First-principles data

[PBEsol] Ca₂PAt (R3̄m, no. 166): conventional cell volume (hexagonal axes, 12 atoms) = 356.2 Å³
[SCAN+rVV10] ZrTiS₄ (P2/m, no. 10): conventional cell volume (6 atoms) = 126.6 Å³, volume per atom = 21.10 Å³
[r2SCAN+rVV10] KCoS2 (I-4m2): conventional cell volume (Z = 2) = 169.8 Å³, volume per atom = 21.23 Å³
[revTPSS] CrMg6 (Fm-3m) (remark: not the ground state): conventional cell volume (Z = 4) = 643.4 Å³
[revPBE+D3] CaZn₂ (Imma, no. 74): conventional cell volume (Z = 4) = 237.4 Å³, volume per atom = 19.78 Å³
[r²SCAN] CsPbICl2 (P4/mmm): conventional cell volume (5 atoms) = 206.7 Å³
[WC] MgLaCo₂Sb₂ (P3̄m1, no. 164): conventional cell volume (Z = 1) = 118.5 Å³
[PBEsol] Pb₂SeS (P4/mmm, no. 123): conventional cell volume = 108.1 Å³, number of formula units Z = 1, volume per atom = 27.03 Å³